formula & symmetry & method & result \\
\hline
HfGe & Pnma & DFT (r2SCAN) & resistivity–MFP product 41.4 10⁻¹⁶ Ω m²; product of bulk resistivity and mean free path along the most favourable axis 38.4 10⁻¹⁶ Ω m²; highest ρλ among the transport axes 45.5 10⁻¹⁶ Ω m²; charge-current spin polarization P$_{j}$ (majority spin positive) 0.00 % \\
Ca$_{2}$CdP$_{2}$ & Cmc2$_{1}$ & DFT (r2SCAN) & wavenumber ν̃ of the most intense IR line 222 cm^-1; integrated intensity of the strongest infrared absorption band 541 km/mol; IR intensity summed over all modes 2664 km/mol; highest polar LO phonon frequency 341 cm^-1 \\
CsBeAs & C2/m & r²SCAN+rVV10 & cesium electric field gradient (V$_{zz}$) 6.46 ×10²¹ V/m²; electric field gradient asymmetry η at the cesium nucleus 0.04; magnitude of the Cs quadrupole coupling constant 0.536 MHz; highest pure quadrupole resonance frequency of cesium 0.115 MHz; beryllium electric field gradient (V$_{zz}$) 0.84 ×10²¹ V/m²; electric field gradient asymmetry η at the beryllium nucleus 0.20 \\
AgCoF$_{5}$ & C2/c & hybrid DFT (HSE06) & average altermagnetic spin splitting (HSE06) 0.022 eV \\